compound & system & theory & remark & enthalpy of solution at saturation [eV] & solute relaxation volume [Å³ per solute atom] \\
\hline
fct PtCo & dilute As impurity & r2SCAN & it replaces Co & 0.94 & 6.1 \\